orthorhombic Ir1 Sc1 Se3 (012) in Pna21 by r²SCAN+rVV10 (remark: may be polar) -> γ_surf 0.87 J/m2
Ca4HfO6 in R-3c, (10-11) surface by r²SCAN -> γ_surf 1.00 J/m2
orthorhombic Ca2 N2 Pt1 (100) in Immm by r²SCAN -> γ_surf 1.08 J/m2
trigonal Co3 H2 Li1 Ni4 (0001) in P-3m1 by r²SCAN -> γ_surf 1.08 J/m2
orthorhombic Ge1 Pt1 Zr1 (210) in Pnma, Ge-terminated, with Zr beneath by r²SCAN -> γ_surf 1.55 J/m2
tetragonal Al5 Ir4 Nb1 (110) in P4/mmm, 6.3 Å slab by HSE06 (remark: doubtful: it includes the strain energy of another functional's geometry) -> γ_surf 2.31 J/m2
α-PbO2-type germanium dioxide (001) in Pbcn, O-terminated, with Ge beneath by r²SCAN -> γ_surf 1.53 J/m2
CsPb2I5 in I4/mcm, (114) surface by r²SCAN+rVV10 -> γ_surf 0.27 J/m2
triclinic Mg5 O15 Ta4 (01-1) in P1 by r²SCAN -> γ_surf 1.11 J/m2
monoclinic C5 Ca4 Ni2 Ru1 (001) in C2, spin polarization neglected by r²SCAN -> γ_surf 0.79 J/m2
Pd4Sn in R-3m, (10-14) surface by r²SCAN -> γ_surf 1.36 J/m2
hexagonal Al2 P1 Zr6 (10-10) in P-62m, 19.5 Å slab by HSE06 (remark: doubtful: it includes the strain energy of another functional's geometry) -> γ_surf 2.08 J/m2
monoclinic Cs1 Dy1 Mo2 O8 (100) in P2/c, terminated by a half-occupied layer of Cs, with O beneath by r²SCAN -> γ_surf 0.20 J/m2
orthorhombic Au1 In5 Pd6 (001) in Immm, 20.5 Å slab by PBEsol -> γ_surf 1.00 J/m2
tetragonal Hg2 Sn1 Th1 (113) in P4/mmm by r²SCAN -> γ_surf 0.87 J/m2
cubic Ag3 Pt1 (110) in Pm-3m by r²SCAN -> γ_surf 1.26 J/m2
monoclinic B3 Be1 Mn1 (110) in P2/m, spin polarization neglected by PBEsol -> γ_surf 2.41 J/m2
monoclinic Bi1 Ca1 La1 O6 Sr1 (111) in Pc by r²SCAN -> γ_surf 1.10 J/m2
orthorhombic Ba4 Cd3 Na1 (010) in Pmmm by r²SCAN -> γ_surf 0.37 J/m2
monoclinic potassium hexafluorohafnate (101) in C2/c by r²SCAN+rVV10 -> γ_surf 0.45 J/m2
monoclinic Ca4 Fe3 Mn2 O24 Y4 Zr3 (110) in Cc by r²SCAN -> γ_surf 1.34 J/m2
tetragonal Ga1 P1 Pt5 (113) in P4/mmm by r²SCAN -> γ_surf 1.47 J/m2
Ti2GaGe3 in C222, (011) surface by r²SCAN -> γ_surf 1.32 J/m2
half-Heusler VFeSb (100) by r²SCAN -> γ_surf 1.53 J/m2
tetragonal N1 O3 W1 Y1 (100) in P41 by r²SCAN -> γ_surf 1.38 J/m2
monoclinic La6 P1 Sb5 (010) in C2/m, 20.3 Å slab by r²SCAN -> γ_surf 0.98 J/m2
full-Heusler CrCo2Ge (110), 6.0 Å slab by WC (remark: doubtful: it includes the strain energy of another functional's geometry) -> γ_surf 2.27 J/m2
monoclinic Bi4 Se1 Te5 (010) in Cm by r²SCAN+rVV10 -> γ_surf 0.58 J/m2
tetragonal Ag1 Cu2 P1 S4 (213) in I-42m by r²SCAN -> γ_surf 0.43 J/m2
orthorhombic Al1 Mg1 Si1 (210) in Pnma by PBEsol -> γ_surf 0.81 J/m2
trigonal Cl1 Hf1 N2 Y1 (01-13) in P3m1 by r²SCAN -> γ_surf 0.73 J/m2
orthorhombic B2 Ga2 O7 Sr1 (001) in Cmcm by r²SCAN+rVV10 -> γ_surf 1.38 J/m2